Computed values

compound & space group & case & method & κ$_{l}$,avg (300 K, BTE, r2SCAN, mass of one element modified) [W/m-K] & lattice thermal conductivity along the most conductive direction at 300 K (BTE, r2SCAN, atomic mass of one element changed) [W/m-K] & lowest directional κ$_{L}$ at 300 K (r2SCAN, phonon BTE, mass of one element altered) [W/m-K] & lattice thermal conductivity anisotropy κ$_{max}$/κ$_{min}$ at 300 K with one element's mass changed (BTE, r2SCAN) & orientationally averaged lattice thermal conductivity κ$_{l}$ at 300 K with monoisotopic elements and mass substitution on one species (Peierls–Boltzmann equation, r2SCAN) [W/m-K] & average frequency-normalised phonon broadening at 300 K from Boltzmann transport in r2SCAN with a modified mass for one element [%] \\
\hline
Be3SiAs2Te2 & P-4m2 & temperature: 300, mass of: Be, mass: 69.7 & Boltzmann equation in r2SCAN+rVV10, with Be's mass set to 69.7 & 27.54 & 31.50 & 19.61 & 1.61 & 28.57 & 0.33 \\
Ga$_{2}$SiS & I$\bar{4}$2d & temperature: 300, grain: 20, mass of: S, mass: 79.0 & Boltzmann equation in r2SCAN, with S's mass set to 79 & 10.72 & 10.85 & 10.48 & 1.04 & 10.88 & 0.90 \\